Computed values

Task: estimate the DFT-r2SCAN result for Ba14Ir3Au6 in P3m1, No. 156.
Answer: calculated band gap with SOC 0.00 eV

Q: What does DFT-r2SCAN give for YIrPtGe2 in P4/nmm?
A: The lightness (L*) is 74, the CIELAB a* is 6, the CIE 1976 b* coordinate is 3 and the CIELAB chroma C* is 7.

Task: estimate the DFT-r2SCAN result for Y2CuGa2 in C2/m, No. 12.
Answer: PDOS(EF) of yttrium 4d orbitals per eV per atom of Y 0.62, PDOS(EF) of copper 3d orbitals per eV per atom of Cu 0.10, PDOS(EF) of gallium 4s orbitals per eV per atom of Ga 0.014 and PDOS(EF) of gallium 4p orbitals per eV per atom of Ga 0.35

Task: estimate the rVV10 result for W at the vanadium position (W_V) in NbVS5 in P21/m, No. 11 (1 in 4).
Answer: density of states within about 0.4 eV of the Fermi energy 0.320 states/eV per atom, spin polarization around the Fermi energy 8.84 %, total spin magnetic moment of the cell 1.921 μ_B and maximum local spin moment 1.065 μ_B

Q: What does DFT-r2SCAN give for In2Ga2AlAs5 in I-4m2, No. 119 (+1.6% biaxial strain in the (001) plane)?
A: The lowest q = 0 optical phonon frequency ν_opt (minus sign if imaginary) is 50.42 cm⁻¹.

Q: What does DFT-PBEsol give for Cs3KPb4O6 in R3, No. 146?
A: The direction-averaged hole mass mh (harmonic mean) is 0.352 mₑ, the modulus of rigidity (Hill average) is 8.97 GPa, the VRH Young's modulus is 23.27 GPa, the maximum phonon frequency at Γ (simulation cell) is 576.5 cm⁻¹, the mixing enthalpy with respect to I213 K2Pb2O3 and I213 Cs2Pb2O3 is 8.793 meV/atom and the VRH Poisson's ratio is 0.297.

Task: estimate the r2SCAN+rVV10 result for TlCdBr3 in Pnma, No. 62.
Answer: energy above the ground-state hull 0.0 meV/atom, cohesive energy 2.66 eV/atom, volumetric mass density 6.28 g/cm³ and formation enthalpy with spin-orbit coupling -0.995 eV/atom

Task: estimate the r2SCAN+rVV10 result for a-Zn0.7Sn0.18In0.12Ox (remark: a learned potential made the glass; this method failed its lab check; its conductivities tend to be low).
Answer: kAF (T = 100 K) 0.469 W/m·K, kAF (T = 150 K) 0.605 W/m·K, kAF (T = 200 K) 0.697 W/m·K, kAF (T = 250 K) 0.759 W/m·K, kAF (T = 400 K) 0.853 W/m·K and kAF (T = 500 K) 0.880 W/m·K